r²SCAN run on Cr₄CoAgSe₈ (F4̄3m, No. 216) finished: density of electronic states at ε_F = 0.45 per eV per atom
r²SCAN run on La₅CS₄ (I4/m, No. 87) finished: density of electronic states at ε_F = 0.42 per eV per atom
r²SCAN run on Ru₂MgBaGe₂ (P4mm, No. 99) finished: density of electronic states at ε_F = 0.51 per eV per atom
r²SCAN run on Zn₆Co₆Sc (Immm, No. 71) finished: density of electronic states at ε_F = 0.33 per eV per atom
r²SCAN run on ScYCa (C2/m, No. 12) finished: density of electronic states at ε_F = 0.93 per eV per atom
r²SCAN run on LaPdScS3 (P21/m) finished: density of electronic states at ε_F = 0.097 per eV per atom
r2SCAN+rVV10 run on InYbCs₂I₆ (Fm3̄m, No. 225) finished: density of electronic states at ε_F = 0.66 per eV per atom
r²SCAN run on InMg₂ (Immm, No. 71) finished: density of electronic states at ε_F = 0.32 per eV per atom
r²SCAN run on RhFe₄Mo (F4̄3m, No. 216) finished: density of electronic states at ε_F = 0.79 per eV per atom
r²SCAN run on Bi₂IrHf₄ (I4/mcm, No. 140) finished: density of electronic states at ε_F = 0.37 per eV per atom
r²SCAN run on Ga₄Cr (Im3̄m, No. 229) finished: density of electronic states at ε_F = 0.077 per eV per atom
r²SCAN run on Zn₆ZrSc (P6̄m2, No. 187) finished: density of electronic states at ε_F = 0.34 per eV per atom
r²SCAN run on RhHf₅Sb₂ (I4/mcm, No. 140) finished: density of electronic states at ε_F = 0.92 per eV per atom
r²SCAN run on Pt₁₉Sr₅ (R3̄m, No. 166) finished: density of electronic states at ε_F = 0.56 per eV per atom
r²SCAN run on Hf4Fe2Ga5 (P2/m) finished: density of electronic states at ε_F = 0.49 per eV per atom
r²SCAN run on InRh₅Nb₄ (P4/mmm, No. 123) finished: density of electronic states at ε_F = 0.71 per eV per atom